Q: What does r2SCAN give for Hf4CuSi3 in Pmm2?
A: The smallest principal value of the phonon-limited resistivity tensor at 300 K is 20.70 micro-ohm cm.

Task: estimate the PBEsol result for Cr3Te5 in Pm-3m, No. 221.
Answer: smallest principal value of the phonon-limited resistivity tensor at 300 K 14.73 micro-ohm cm